Simulation summary

K2AgBi (Cmcm), at 300 K
functional: r²SCAN+rVV10
median mean free path Λ of thermal energy carriers: 18 nm
median heat-carrier speed: 1.4 km/s
median relaxation time of heat-carrying phonons: 11 ps

Mg2GeS4 (Fd-3m)
functional: DFT (LDA)
remark: doubtful: it includes the strain energy of another functional's geometry
formation energy per atom: -1.02 eV/atom

GaZnZr2 (P4/mmm)
functional: DFT-PBEsol
formation energy per atom: -0.43 eV/atom

NbSr2N3 (C2/c)
functional: r²SCAN shifted to the HSE06 gap
static refractive index n(0): 2.36
ε_∞: 5.59
refractive index n (λ = 589 nm): 2.50
double refraction at long wavelengths: 0.076
birefringence at 589 nm: 0.063
Abbe number V_d: 13

Ca3K2Si3O10 (P-1)
functional: DFT-r2SCAN
modulus of rigidity (G): 43.7 GPa
Young's modulus E: 106 GPa
Poisson ratio: 0.21
density: 3.00 g/cm^3
bulk modulus −V(∂P/∂V): 49.5 GPa
A^U: 1.5

K3YB2O6 (Pnnm)
functional: DFT-r2SCAN
O 2p orbital occupancy per atom: 5.0
occupied O 2p band center relative to the valence band maximum: -2.54 eV

WMnO4 (C2/c)
functional: r²SCAN+U
remark: Some of its fitted couplings may be false, so none of these values can be relied on
Weiss temperature θ_W: -8.5 K
experiment: WMnO4 (P2/c): Curie-Weiss temperature -71.5 K (magnetic susceptibility)

ErRbS2 (R-3m), CB electrons
functional: DFT-HSE06
thermopower S with 1e+18 carriers/cm³ at 900 K: -670 μV/K
thermopower S with 1e+19 carriers/cm³ at 900 K: -472 μV/K
thermopower S with 1e+20 carriers/cm³ at 900 K: -277 μV/K
thermopower S with 1e+21 carriers/cm³ at 900 K: -111 μV/K

In3SbS6 (P21/m), (101) surface plane
functional: r²SCAN+rVV10
γ_surf: 0.29 J/m^2

BaTiF6 (R-3m), interstitial F
functional: r²SCAN with HSE06 band edges
0–0 transition energy for electron capture starting from charge state 0: 4.07 eV
structural relaxation energy after a defect of charge 0 captures an electron: 1.47 eV
mean energy of the phonons coupled to electron capture by a center of charge 0: 55 meV
photoluminescence peak energy for radiative recombination of a conduction-band electron with the defect in charge state 0: 2.60 eV
300 K emission peak width (FWHM) for capture of a CBM electron by the 0 charge state: 0.76 eV

rock-salt BaO
functional: rev-vdW-DF2
volume per atom: 22.0 Å^3/atom

AgBiO3 (Cmmm)
functional: DFT-r2SCAN
O 2p orbital occupancy per atom: 4.9
normalized first moment of the occupied O 2p projected density of states about E_F: -3.62 eV

CaPd3 (R-3m)
functional: DFT-r2SCAN
computed bandgap energy: 0.00 eV

ZnNa2SiTe4 (I-42m)
functional: DFT-r2SCAN
volume per atom: 28.7 Å^3/atom

ordered AgIn0.5Al0.5Te2 (I-4), (101) surface plane, top layer Te, then In, from the bulk band edges
functional: DFT-HSE06
VBM depth below vacuum: 5.59 eV

V3Ag2S6Se (P-62m)
functional: DFT-PBEsol
volume per atom: 16.5 Å^3/atom

sapphire (Al2O3), Ge-for-Al substitution (GeAl)
functional: DFT-r2SCAN
metastable E(+1/0) - E_VBM: 5.10 eV
metastable E(0/-1) - E_VBM: 4.53 eV
metastable E(-1/-2) - E_VBM: 6.99 eV

Ca2Pt4GaGe3 (P-4m2)
functional: DFT-r2SCAN
computed electronic band gap E_g with SOC included: 0.00 eV

Sr2MgAu4Al3 (P-4m2)
functional: DFT-r2SCAN
optical absorption per unit volume of a small spherical particle in water between 400 and 700 nm: 24 μm²/μm³
optical absorption per unit volume of a small spherical particle in water between 700 and 1350 nm: 4.0 μm²/μm³

KB2AsO6 (R-3)
functional: DFT-PBEsol
conduction-band effective mass: 1.04 mₑ

CsRb2PaCl8 (P2/m)
functional: r²SCAN+rVV10
magnitude of e²qQ/h at the Rb site: 17.2 MHz
highest-frequency Rb NQR line: 9.03 MHz

ordered CaTe0.5Se0.5 (R-3m)
functional: r²SCAN+rVV10 and r²SCAN
electron Fröhlich coupling constant: 1.23
electron polaron stabilization energy: 38 meV
polaronic electron mass: 0.48 mₑ
valence-band Fröhlich constant: 1.36
hole polaron binding energy: 42 meV
h⁺ polaron eff. mass: 0.72 mₑ

Cd4TeSe3 (P-43m), Te on Cd's site
functional: DD-RSH-CAM
E(+2/+1) - E_VBM: 0.63 eV
E_CBM - E(+2/+1): 1.21 eV
E(+1/0) - E_VBM: 0.87 eV
E_CBM - E(+1/0): 0.97 eV

CeTeCl (P4/nmm)
functional: r²SCAN+rVV10
E above hull: 0.0 meV per atom
atomisation energy per atom: 4.94 eV/atom
density: 6.07 g/cm^3

Sc3As2Te (P63/mmc)
functional: DFT-r2SCAN
first-neighbor distance r(Sc–As): 2.68 Å
first-neighbor distance r(Sc–Te): 2.99 Å

In7GaO12 (C2/c), neutral O vacancy, site 8f at 0.13 0.37 0.04, O-rich
functional: DFT-r2SCAN
unrelaxed defect formation energy: 4.35 eV
change in total magnetic moment: 0.0 μB

Ca6N3I2Br (P-3m1)
functional: DFT-r2SCAN
E above hull: 4 meV per atom
atomisation energy per atom: 4.02 eV/atom
density: 3.88 g/cm^3
SOC-corrected formation energy: -1.457 eV/atom

Ir3Te4S2 (C2/m)
functional: DFT-r2SCAN
principal EFG component V_zz at the S site: -9.41 ×10²¹ V/m²
quadrupole asymmetry parameter for sulfur: 0.67
magnitude of e²qQ/h at the S site: 15.8 MHz
highest-frequency S NQR line: 8.46 MHz

Sn2ZnBaSe6 (C2/c)
functional: r²SCAN+rVV10
mean Bader charge on barium atoms: 1.50 e
mean Bader charge on zinc atoms: 0.83 e
mean Bader charge on tin atoms: 1.27 e
mean Bader charge on selenium atoms: -0.81 e

LaCu6Ge2 (P4/mmm)
functional: DFT-r2SCAN
optical absorption per unit volume of a small spherical particle in water between 400 and 700 nm: 20 μm²/μm³
optical absorption per unit volume of a small spherical particle in water between 700 and 1350 nm: 5.4 μm²/μm³

TiUCsTe5 (Pmma), neutral vacant Te site (VTe) (4-fold site), 32 atoms/cell
functional: DFT-HSE06
net spin magnetic moment per cell: 9.995 μB
maximum local spin moment: 2.232 μB

BiCaNaBr6 (P-31c)
functional: r²SCAN+rVV10
valence-band separation E_v1 − E_v2: 0.00 eV